Computed values

formula; symmetry; functional; result
C5H11Cl3GaN; P-1; r2SCAN+rVV10; "conventional cell volume 484.3 Å³; number of atoms in the cell 42"
scandium(III) nitride (ScN); P6_3/mmc; r2SCAN+rVV10; "unit cell volume 46.96 Å³; number of formula units Z 2"
B2 RuSc; -; PET-OMAD-S (machine-learned potential); unit cell volume (2 atoms) 31.68 Å³
barium iridium trioxide (BaIrO3); P6_3mc; MACE-MPA-0 (machine-learned potential); "cell volume V 151.9 Å³; number of formula units Z 2"